Calculated properties

- MgGa2Al6 (C2/m): r²SCAN unscreened plasma energy of free electrons 9.54 eV, least unscreened plasma energy over polarisations 9.19 eV, lowest plasmon 14.90 eV, plasmonic quality −ε1/ε2 at 633 nm 1.8, sunlight absorbed by an opaque piece 10 %, daylight through a 10 nm film 8 %
- Hf4TiTa2C6O2 (P-3m1), (0001) surface: r²SCAN surface energy 0.04 J/m²
- SrTeSe2 (P4mm): PET-OMat-S (machine-learned potential) formation energy -0.95 eV per atom
- LiRhSi2O6 (R3): G0W0+BSE energy of the lowest bright exciton 2.880 eV, refractive index at 589 nm with excitons 1.988
- CaAl4 (I4/mmm), (100) facet, 4.3 Å thick film: HISS calculated band gap 0.00 eV
- Tb2Ti2O5S2 (I4/mmm): r²SCAN shifted to the HSE06 gap (remark: 4f levels left out) calculated onset above band gap 0.88 eV, onset of direct absorption at 10 per μm 3.62 eV, direct absorption at 589 nm 0.035 per μm, efficiency of an ideal solar cell 0.5 μm thick by direct absorption 5.9 %
- zirconium (P6_3/mmc): r²SCAN electrons outside the atoms per formula unit 0.02
- C16H26Co2O4P2 (P-1): r²SCAN+rVV10 electrons per atom (filled shells, Co 3d) 7.8, band centre from the valence band top (filled shells, Co 3d) -1.93 eV, electrons per atom (filled shells, H 1s) 0.6, band centre from the valence band top (filled shells, H 1s) -6.00 eV, electrons per atom (filled shells, C 2p) 3.0, band centre from the valence band top (filled shells, C 2p) -5.61 eV
- LaAuO3 (P2_1/m), T = 600 K: r²SCAN cubic forces at classical thermal displacements percent of harmonic 23, four phonon percent of heat carrying phonons scattering 7, tunnelling percent of conductivity 5
- Y6CoCl10 (P-1): r²SCAN+rVV10 hole mass (at 10° from [01−1]) 1.2 m_e, hole mass (at 7° from [1−1−1]) 2.1 m_e, hole mass (at 24° from [111]) 4.2 m_e
- ScTaIr2 (Pm): r²SCAN field gradient Vzz (Sc) 2.69 ×10²¹ V/m², field gradient's asymmetry (Sc) 0.79, quadrupole coupling size (Sc) 14.3 MHz, highest NQR line (Sc) 2.86 MHz, field gradient Vzz (Ta) -4.89 ×10²¹ V/m²
- PdCu3Zn6 (P2_1/m): r²SCAN states at the Fermi level per eV per atom of its element (Pd 4d) 0.18, states at the Fermi level per eV per atom of its element (Cu 3d) 0.064, states at the Fermi level per eV per atom of its element (Zn 3d) 0.006